| Crystal | Space group | System | Method | Result |
|---|---|---|---|---|
| cubic Mo5Nb3 | Im-3m | - | mBEEF | average DOS within approximately ±0.2 eV of the Fermi level 0.476 states/eV per atom |
| Ag7Zn3 | C2/m | -2% biaxial strain in the (001) plane | r2SCAN+D4 | average DOS within approximately ±0.2 eV of the Fermi level 0.235 states/eV per atom; total energy per atom referenced to zero strain 4.464 meV atom⁻¹; mean in-plane normal stress in the tension-positive convention -2.384 GPa |